r²SCAN and r²SCAN+rVV10 predicts that BiNbF10 (P-1, #2) has an ε∞ of 2.35, an ionic dielectric constant ε_ion of 4.34, an optical index n of 1.53, a birefringence Δn of 0.022, a below-bandgap Fresnel reflectance of 0.044 and an electronic contribution to the polarizability of 13.1 Å³ per formula unit. r²SCAN+rVV10 gives Sn2SiS4 (P21/c, #14) a pressure derivative of the average refractive index (dn/dP) of 151.27 10⁻³ per GPa, a largest stress-optical coefficient of 51.9 per TPa, a maximum acousto-optic figure of merit M2 for longitudinal waves of 492.58 10⁻¹⁵ s³/kg and a max. Brillouin FOM (n⁷p²/ρv) of 9751.6 10⁻⁹ m² s/kg. r²SCAN+rVV10 gives Pmc21 AlInN2(010) [wurtzite (10-10)] on P63mc AlN(11-20) a work per unit area to separate the interface into two free surfaces of 1.84 J/m^2, a minimum interfacial distance of 1.62 Å and an interface dipole of 0.144 eV. DFT-HSE06 gives Zn2BeTe3 (Cmc21) a total magnetic moment per atom of 0.0 μB per atom. r²SCAN+SOC predicts that Co2Pt3Zn (P4/mmm, #123) has a spin magnetization of 0.70 T. r²SCAN+rVV10 gives K2Y2TiS6 (C2/m) a formation enthalpy of -2.0 eV/atom. PET-OMAD-S (machine-learned potential) gives Ga4Al3N7 (R3m, #160) a Voigt–Reuss–Hill shear modulus of 105.2 GPa, a Young's modulus (Voigt–Reuss–Hill average) of 265.8 GPa, an elastic constant C11 of 355.2 GPa, an elastic constant C12 of 116.3 GPa, an elastic constant C13 of 87.10 GPa and an elastic constant C33 of 386.8 GPa. AM05 predicts that HfLi2Au2Hg (Cm, #8) has a formation enthalpy of -0.4 eV/atom. r²SCAN+SOC gives hole carriers in Cu2MgSiTe3S (Cm, #8) (remark: The undoped crystal's own electrons and holes change the coefficient by 10 μV/K or more up to 10¹⁸ per cm³ at 900 K, and the second set's often at heavier doping and lower temperature too. Those values hang on the gap, and on giving electrons and holes the same relaxation time. r2SCAN usually makes a gap too narrow. HSE06 gives these bands a gap of 1.62 eV) a thermoelectric power (TEP) at room temperature with doping of 1e+18 per cubic centimetre of 442 μV/K, a thermoelectric power (TEP) at room temperature with doping of 1e+19 per cubic centimetre of 255 μV/K, a thermoelectric power (TEP) at room temperature with doping of 1e+20 per cubic centimetre of 125 μV/K and a thermoelectric power (TEP) at room temperature with doping of 1e+21 per cubic centimetre of 62 μV/K. r²SCAN+rVV10 gives Rb2TaNiSe4 (Fddd, #70) an energy above the convex hull of 17 meV atom⁻¹, a cohesive energy per atom of 4.28 eV/atom, a mass per unit volume of 5.06 g/cm^3 and a SOC-corrected formation energy of -1.067 eV/atom. HSE06+SOC predicts that a germanium/Si1−xSnx (x = 0.125) heterostructure, (001) orientation, at the in-plane lattice constant of Si0.375Ge0.625 has a band offset CBM(second layer) − CBM(first layer) of -0.419 eV, a band offset VBM(first layer) − VBM(second layer) of 0.554 eV, a calculated bandgap of the first layer of 0.695 eV and a calculated bandgap of the second layer of 0.830 eV. r²SCAN+rVV10 with HSE06 band edges gives interstitial Pb in beta-PbO (Pbcm) (remark: further charges may be stable) a N_unpaired (q = +4) of 0.00, a N_unpaired (q = +3) of 1, a N_unpaired (q = +2) of 0.00, a N_unpaired (q = +1) of 1 and a N_unpaired (q = 0) of 0.00. DFT (LDA) predicts that CsRbSn2O3 (R-3m, #166) (-2.4% biaxial strain in the (10-10) plane) has an E(ε) − E(0) of 5.829 meV atom⁻¹ and a mean biaxial stress (tension positive) of -1.735 GPa. r²SCAN+rVV10 gives C14H16NiO2P2Se4 (P-1, #2) an energy above the convex hull of 158 meV atom⁻¹, a cohesive energy per atom of 4.63 eV/atom and a mass per unit volume of 2.37 g/cm^3. DFT-HSE06 predicts that Na2LaHgF8 (P-1, #2) has a calculated Eg (direct) of 2.33 eV and a calculated band gap including spin-orbit coupling of 2.06 eV. DFT-r2SCAN predicts that Ho2Ni2In (Cmmm, #65) has a volume of 20 Å^3/atom. DFT-r2SCAN gives Y2FeSi (Amm2, #38) a Vzz at the Fe nucleus of -3.85 ×10²¹ V/m², an EFG asymmetry (Fe) of 0.62, a Vzz at the Si nucleus of 1.11 ×10²¹ V/m² and an EFG asymmetry (Si) of 0.86. DFT-r2SCAN gives HfNb (Imma, #74) a volume of 20 Å^3/atom. DFT-r2SCAN predicts that Pu5Os3 (I4/mcm, #140) has a Pu 6d electron count per atom (filled states) of 2.3, an occupied Pu 6d band centre relative to EF of -2.55 eV, a Pu 5f electron count per atom (filled states) of 5.3, an occupied Pu 5f band centre relative to EF of -1.16 eV, an Os 5d electron count per atom (filled states) of 6.8 and an occupied Os 5d band centre relative to EF of -2.39 eV. DFT-r2SCAN predicts that the 119Sn Mössbauer effect in Sc6Sn2Sb (P-62m, #189) has an isomer shift at Sn nuclei (CaSnO3 or SnO2 standard) of 1.74 mm/s, a Sn Mössbauer ΔEQ of -0.51 mm/s, a Vzz at the Sn nucleus of 6.16 ×10²¹ V/m² and an EFG asymmetry (Sn) of 0.00. DFT-HSE06 predicts that half-Heusler NbRuSb (F-43m, #216) has a calculated direct band gap of 2.342 eV. DFT-r2SCAN predicts that ScZr4TiSi4 (P4/m, #83) has a resistivity–mean free path product along the worst axis of 34.1 ×10⁻¹⁶ Ω m² and a transport spin polarization of 13 %. DFT-r2SCAN gives Al2C (P-3m1, #164) an Al 3p electron count per atom (filled states) of 1.7, a C 2p electron count per atom (filled states) of 3.9 and an occupied C 2p band centre relative to EF of -3.86 eV. mBEEF predicts that Sb3Te4 (R-3m, #166) (remark: doubtful) has a density of states N(E) averaged over approximately EF ± 0.2 eV of 0.479 states/eV per atom. MACE-MPA-0 (machine-learned potential) predicts that Ru2Al3 (I4/mmm) has a minimum optical phonon frequency ω_min at the Γ point (imaginary modes negative) of 128.9 cm^-1. DFT-HSE06 predicts that a Cu_Ti center in Pb2ZrTiO6 (R3m, #160) has a ZPL position for hole capture by a center of charge -3 of 2.59 eV, a reorganization energy for hole capture by the q = -3 defect of 1.54 eV, an average phonon energy for hole capture in charge state -3 of 34 meV, a classical hole capture barrier from the configuration coordinate diagram (initial charge -3) of 0.18 eV, a free-to-bound emission peak (radiative hole capture, initial q = -3) of 1.05 eV and a FWHM at room temperature of the luminescence from hole capture by a centre of charge -3 of 0.71 eV. DFT-r2SCAN predicts that Sr8Ag2Ge (Cm, #8) has a cohesive energy per atom of 2.36 eV/atom and a mass per unit volume of 3.55 g/cm^3. DFT-r2SCAN predicts that Sr substituting for Nb in A15 Nb3Pt (Pm-3n) (1 in 24) has a unit-cell parameter a of 5.205 Å, a mean dopant-site bond length (CN = 14) of 3.107 Å and a relative change in volume per atom of 1.972 %. r²SCAN+rVV10 gives Cs6H2BrF3 (C2/m) a density-of-states mass of conduction electrons of 1.2 m_0, a Nc at room temperature of 3.2e+19 per cm³, an energy difference between the first and second conduction bands of 0.04 eV, a hole mass of 19 m_0, a hole DOS mass mdh of 16 m_0 and a 300 K effective density of valence-band states NV of 1.6e+21 per cm³. DFT-HSE06 predicts that C15H11NS (Cmc21, #36) has a calculated Eg (direct) of 3.28 eV and a calculated band gap including spin-orbit coupling of 3.28 eV. DFT-r2SCAN gives CaTi2O5 (Pbam) (at 300 K) a 100 × F_cubic/F_harmonic at classical thermal displacements of 15, a percentage contribution of four-phonon processes to the scattering of heat-carrying phonons of 9 and a coherences' conductivity κC as a percentage of total lattice thermal conductivity of 25. DFT-r2SCAN gives Li7NbO6 (R3, #146) (+2% biaxial strain in the (11-20) plane, other dimensions held) (remark: doubtful) a conduction-band effective mass of 2.97 m_0.